Simulation summary

According to DFT (r2SCAN), hexagonal intermetallic YHg₂ (P6/mmm, hexagonal) has a magnetic polarization J of 0.040 T and a spin polarization ratio at the Fermi level of 31 %.

At the r²SCAN+U level, monoclinic RaMn(PO₄)F₂ (P2₁/c, monoclinic) shows a minimum P–O interatomic distance of 1.52 Å, a minimum Mn–F interatomic distance of 1.86 Å, a minimum Mn–O interatomic distance of 1.90 Å and a minimum Ra–F interatomic distance of 2.63 Å.

According to LAK, triclinic Sn₂BiSbTe₅ (P1, triclinic) (P1 order with 67% unlike pairs) (remark: doubtful: it includes the strain energy of another functional's geometry) has a relative energy vs. Cm ordering of 4.797 meV atom⁻¹.

According to HSE06 + SOC, monoclinic Ba₃Si₂As₄ (C2/c, monoclinic) has an intrinsic thermopower at 900 K with a scattering rate proportional to the density of states of -731 μV K⁻¹.

At the DFT (r2SCAN) level, BaBi2Ta2O9 (I4/mmm) shows a ρ_calc of 9.18 g/cm³.

According to hybrid DFT (HSE06), trigonal PbGa₂Cl₂F₆ (P-3m1, trigonal) has a theoretical energy gap of 6.20 eV.

At the DFT (r2SCAN) level, monoclinic copper difluoride shows an energy above the convex hull of 0.0 meV atom⁻¹, an energy of cohesion of 3.72 eV atom⁻¹ and a ρ_calc of 4.90 g/cm³. In the lab, it shows a cohesive energy of 3.55 eV per atom (heats of formation) and a density of 4.85 g/cm³.

At the PET-OMat-S (machine-learned potential) level, a neutral Si vacancy (5-fold site) in tetragonal barium platinum silicide BaPtSi₃ (I4mm, tetragonal) (25-atom cell, from the pure elements) shows a defect formation enthalpy ΔH_f of 1.35 eV.

According to r²SCAN+U+rVV10, triclinic rubidium iron gold chloride RbFe₂AuCl₈ (P-1, triclinic) has a volume per atom of 28.2 Å3/atom.

According to r²SCAN+rVV10, Rb2BaCdSb2 (Pmc21) has a number of 5s electrons per antimony atom in filled states of 1.8, a DOS-weighted average of E − E_VBM over occupied Sb 5s states of -8.13 eV, a number of 5p electrons per antimony atom in filled states of 4.7 and a DOS-weighted average of E − E_VBM over occupied Sb 5p states of -1.17 eV.

At the GFN1-xTB (tight binding) level, cubic elemental silicon (Pm-3m, cubic) (+1.5% biaxial strain in the (001) plane) shows a density of states N(E) averaged over approximately E_F ± 0.2 eV of 0.643 states/eV per atom, a mean Fermi velocity ⟨v_F⟩ of 8.002 10⁵ m/s, a strain-induced change in total energy of 5.497 meV atom⁻¹ and an average in-plane stress (σ_xx + σ_yy)/2 (tensile > 0) of 3.402 GPa.

At the DFT (r2SCAN) level, Sc4AlSnN2 (P-6m2) shows a density of states at the Fermi level of 0.43 per eV per atom.

At the DFT (r2SCAN) level, a random alloy of Zr0.975Si0.025O2 (P21/c) shows an energy of mixing of 15.4 meV atom⁻¹, a regular solution parameter Ω of 1.901 eV per shared site, a ρ_calc of 5.72 g/cm³ and a relative excess volume V^E/V_Vegard of 0.7 %.

At the optB86b-vdW level, trigonal lead(II) perrhenate (P-3m1, trigonal) shows a total magnetic moment per atom of 0.00 μB per atom.

At the DFT (r2SCAN) level, the (100) surface of C15 LaNi2 (Fd-3m) (ending in half a plane of La over 2 Ni) shows a surface energy of 1.07 J/m^2.

At the DFT (r2SCAN) level, TiPt3Cu2 (Cmmm) shows a density of states at the Fermi level of 0.38 per eV per atom.

At the DFT (r2SCAN) level, monoclinic intermetallic Pd₆Pt₂Sn (C2/m, monoclinic) shows a worst-axis ρ_0λ of 11.7 ×10⁻¹⁶ Ω m².

According to the study of adsorption in HSE06 (starting from r²SCAN's structures), the (0001) surface of Cu7Au6 (R-3m) has an E_ads(H) from HSE06 of -0.11 eV, an E_ads(S) from HSE06 of -0.48 eV and a hydrogen adsorption energy minus sulfur adsorption energy with the HSE06 hybrid functional of 0.37 eV.

At the DFT (r2SCAN) level, hexagonal intermetallic TiCo₇ (P-6m2, hexagonal) (remark: doubtful) shows a density of states N(E) averaged over approximately E_F ± 0.2 eV of 0.893 states/eV per atom, an electron spin polarization in an energy window around E_F of -69.71 % and a largest atomic spin magnetic moment of 1.883 μ_B.

According to hybrid DFT (HSE06), orthorhombic BeHCl (Cmc2₁, orthorhombic) has a theoretical energy gap of 6.81 eV.

According to HSE06 + SOC, holes in cubic silicon dicarbodiimide (Pn-3m, cubic) has a Seebeck coefficient at 300 K and a carrier concentration of 1e+18 cm⁻³ of 717 μV K⁻¹, a Seebeck coefficient at 300 K and a carrier concentration of 1e+19 cm⁻³ of 519 μV K⁻¹, a Seebeck coefficient at 300 K and a carrier concentration of 1e+20 cm⁻³ of 321 μV K⁻¹ and a Seebeck coefficient at 300 K and a carrier concentration of 1e+21 cm⁻³ of 126 μV K⁻¹.

At the DFT (r2SCAN) level, Al₀.₄₃Si₀.₃₄Y₀.₂₃O₁.₆₇ glass (remark: a learned potential made the glass) shows an energy of formation of -3.219 eV atom⁻¹.

According to r²SCAN+D3(BJ), SnPt2S4Se2 (P3m1) (-3% uniaxial strain along [1-100]) has a softest optical mode frequency at q = 0 (negative if unstable) of 20.70 1/cm.

At the DFT (r2SCAN) level, tetragonal rubidium copper trifluoride (P4/mbm, tetragonal) shows a density of states effective mass for electrons of 5.9 mₑ, an electron effective density of states (Nc) at 300 K of 3.6e+20 cm^-3, an E(next same-spin CB) − E(lowest CB) of 0.04 eV, a hole effective mass m_h* of 4.7 mₑ, a valence-band density-of-states effective mass of 10 mₑ and an effective valence band density of states (300 K) of 8.4e+20 cm^-3.

According to DFT (r2SCAN), trigonal KMgNiIO₆ (P312, trigonal) has a μ_Ni of 1.64 μ_B and a μ_O of 0.05 μ_B.

At the hybrid DFT (HSE06) level, trigonal barium zinc fluoride BaZn₂F₆ (P-31m, trigonal) shows a theoretical smallest valence-to-conduction band separation at the same k-point of 7.31 eV and a theoretical SOC-corrected band gap of 7.11 eV.

According to DFT (r2SCAN), trigonal intermetallic ScAgAu₂Al₂ (P-3m1, trigonal) has a volume-normalized absorption cross section of a small nanosphere in water (400–700 nm) of 20 μm²/μm³ and a volume-normalized absorption cross section of a small nanosphere in water (700–1350 nm) of 5.2 μm²/μm³.

At the DFT (r2SCAN) level, orthorhombic NiSi₂P₃ (Imm2, orthorhombic) shows a highest phonon frequency ω_max of 517 1/cm, a phonon band center of 311 1/cm, a first-moment Debye temperature of 597 K, a widest phononic band gap of 48 1/cm, a zero-point energy of 57.8 meV atom⁻¹ and a heat capacity per unit mass at constant volume and 298 K of 0.586 J/g·K.

At the DFT (r2SCAN) level, tetragonal intermetallic Sc₅Ru₄Al (P4/mmm, tetragonal) shows an electric field gradient V_zz at Al of -0.56 ×10²¹ V/m², a (V_xx − V_yy)/V_zz at the Al site of 0.00, a size of the Al NMR quadrupolar coupling C_Q of 1.98 MHz and an Al NQR frequency ν_NQR (highest line) of 0.595 MHz.

According to r²SCAN+rVV10, triclinic copper rhodium chloride Cu₂RhCl₆ (P-1, triclinic) has a magnetic polarization J of 0.063 T and a spin polarization ratio at the Fermi level of -100 %.

According to r²SCAN+rVV10, the (001) surface of Cs2TlAs3P4 (Pnma) has a surface energy of 0.24 J/m^2.

According to DFT (r2SCAN), monoclinic Cu₂CdSiSeS₃ (Cm, monoclinic) has a CB to CB+1 separation ΔE at the CBM k-point of 0.92 eV, a minimum energy spacing between the highest and second-highest valence bands near the band edge of 0.00 eV, a minimum eigenvalue of the hole effective-mass tensor of 0.90 mₑ, a highest hole effective mass in any crystal direction of 1.50 mₑ, an energy separation between the VBM and the opposite-spin valence band edge of 0.00 eV and a vertical energy spacing from the valence band edge to the next band below of 0.01 eV.